Simulation summary

Task: estimate the DFT (r2SCAN) result for monoclinic Ir3Te4Se2 (space group C2/m).
Answer: imaginary part of the interband dielectric function at 3 eV 18 and imaginary part of the interband dielectric function at 5 eV 8.6

Task: estimate the DFT (r2SCAN) result for rhombohedral V2PdN (space group R3m).
Answer: imaginary part of the interband dielectric function at 0.5 eV 101, imaginary part of the interband dielectric function at 0.75 eV 62, imaginary part of the interband dielectric function at 1 eV 44, imaginary part of the interband dielectric function at 1.25 eV 50, imaginary part of the interband dielectric function at 1.5 eV 40 and imaginary part of the interband dielectric function at 2 eV 30